Calculated properties

r²SCAN gives Sc₂Si₃ (Cmcm) a total magnetic moment per formula unit of 0.00 μB. r²SCAN gives MnNiZn (Cmcm) a total magnetic moment per formula unit of 0.00 μB. WC gives V₃Zn (Pm3̄m) (remark: another spin order may be lower) a net moment of 0.74 μB per formula unit. r²SCAN predicts that Ta6Ru6SiTe23 (Cm) has a magnetic moment of 0.00 μB/formula unit. r2SCAN+D4 predicts that Co₂SiO₄ (Pnma) has a total spin moment of 1.50 μB per formula unit. r2SCAN+rVV10 predicts that TlVO₃ (Cm) has a net moment of 0.00 μB per formula unit. GGA-PBE predicts that PbAl₂O₄ (I4̄) has a magnetic moment of 0.00 μB per formula unit. r²SCAN gives NdOsSi (Pnma) (remark: 4f moments left out) a total spin moment of 0.00 μB per formula unit. r²SCAN predicts that LiVIr₂ (Fm3̄m) has a total spin moment per formula unit of 0.00 μB. GGA-PBEsol gives Nd₂Bi₃SbO₈I₂ (I4mm) (remark: another spin order may be lower) a magnetic moment of 5.92 μB/formula unit. HSE predicts that LiZn₂AlS₄ (I4̄) has a magnetic moment of 0.00 μB/formula unit. r2SCANh predicts that tetragonal zircon BiVO₄ (I4₁/amd) has a magnetic moment per formula unit of 0.00 μB. r²SCAN gives KNaLaTaO₅ (P4/nmm) a magnetic moment of 0.00 μB/formula unit. r²SCAN predicts that SrPd₃Be (Pm3̄m) has a total magnetic moment of 0.00 μB per formula unit. optB88-vdW gives CsCl-type TiCo (remark: in its own antiferromagnetic order) a net magnetic moment per formula unit of 0.00 μB. r2SCAN+rVV10 predicts that Al₄Ge₃SiSe₄ (P3m1) has a net magnetic moment per formula unit of 0.00 μB.